| Compound | Space group | Functional | Heat capacity at 50 K and constant volume [J/(mol K)] | Heat capacity at 100 K and constant volume [J/(mol K)] | Heat capacity at 200 K and constant volume [J/(mol K)] | Heat capacity at 298 K and constant volume [J/(mol K)] | Heat capacity at 600 K and constant volume [J/(mol K)] | Heat capacity at 1000 K and constant volume [J/(mol K)] | observed |
|---|---|---|---|---|---|---|---|---|---|
| 2H-tungsten disulphide (WS2) | P63/mmc | r²SCAN+rVV10 | 9.9 | 26.4 | 52.2 | 63.0 | 71.7 | 73.5 | heat capacity 63.5 J/(mol K) (C7, 298.15 K) |
| Cu2ScAlO4 | P-3m1 | r2SCAN | 27.2 | 60.0 | 117.6 | 150.4 | 184.0 | 193.6 | - |
| sodium triniobate (NaNb3O8) | Ibam | r2SCAN | 29 | 91 | 178 | 224 | 275 | 290 | - |
| Ba2InGaO5 | Imma | r2SCAN | 46.8 | 105.3 | 163.8 | 189.0 | 213.3 | 220.5 | - |
| DySnGe | Cmcm | r2SCAN | 33.6 | 58.5 | 70.2 | 72.6 | 74.4 | 74.7 | - |
| SrCr2F6 | C2/m | r²SCAN+U | 50.4 | 108.9 | 171.0 | 196.2 | 216.9 | 221.4 | - |
| Sr2EuRuO6 | P21/c | r2SCAN | 42 | 102 | 173 | 206 | 237 | 245 | - |
| Na10SrSn12 | I-43m | r2SCAN | 290 | 467 | 543 | 559 | 570 | 573 | - |
| CuInSe2 | P-4m2 | r²SCAN+rVV10 | 39.2 | 70.8 | 90.8 | 95.6 | 98.8 | 99.2 | - |
| zirconium pyroarsenate (ZrAs2O7) | C2/c | r2SCAN | 32 | 79 | 143 | 178 | 224 | 239 | - |
| Be2TeSe | P-4m2 | r2SCAN | 19.6 | 40.8 | 67.6 | 81.6 | 94.4 | 97.6 | - |
| SrPb2O2Se | P21/m | r2SCAN | 60.6 | 93.6 | 123.6 | 135.6 | 145.8 | 148.2 | - |
| Cs2LiRuCl6 | P-3m1 | r²SCAN+rVV10 | 91 | 163 | 218 | 234 | 245 | 248 | - |
| GdRuO4 | C2/c | r2SCAN | 17.4 | 47.4 | 91.8 | 115.2 | 139.2 | 145.8 | - |
| AuInTe2 | I-42m | r²SCAN+rVV10 | 55.2 | 81.2 | 94.4 | 97.2 | 99.2 | 99.6 | - |
| SrCaCdP2 | Cmc21 | r²SCAN+rVV10 | 36.0 | 77.0 | 108.0 | 116.5 | 122.5 | 124.0 | - |
| Sc3MgC | Pm-3m | r2SCAN | 16.0 | 56.0 | 96.0 | 109.5 | 120.5 | 123.0 | - |
| PdSiSe3 | C2/m | r²SCAN+rVV10 | 38.0 | 72.5 | 102.5 | 113.5 | 121.5 | 123.5 | - |
| TaFeSi | Pnma | r2SCAN | 13.5 | 34.8 | 57.0 | 65.4 | 72.3 | 73.8 | - |
| YCrTiO5 | Pbam | r²SCAN+U | 14.4 | 50.4 | 112.8 | 147.2 | 183.2 | 193.6 | - |
| potassium heptafluoroniobate(V) (K2NbF7) | P21/c | r2SCAN | 60 | 115 | 180 | 210 | 238 | 245 | - |
| BaFeF5 | P21/c | r²SCAN+U | 37.1 | 82.6 | 131.6 | 151.2 | 168.0 | 172.2 | - |
| Zr2S | Pnnm | r2SCAN | 13.5 | 39.9 | 62.1 | 68.7 | 73.2 | 74.1 | - |
| CuCo4GaSe8 | F-43m | r2SCAN | 70 | 192 | 293 | 322 | 342 | 347 | - |